Calculated properties

* ZrNi4Pt (F-43m): r2SCAN cell volume V 305.3 Å³, number of atoms in the cell 24